Simulation summary

- CsBi(CO3)2 (space group P21): DFT-HSE06 (remark: relaxed again to an a axis 14% longer than its try's) frequency of the most intense IR-active phonon with the HSE06 hybrid functional 1376 cm^-1, frequency of the highest optical mode at Γ calculated with the HSE06 hybrid functional, neglecting LO–TO splitting 1616 cm^-1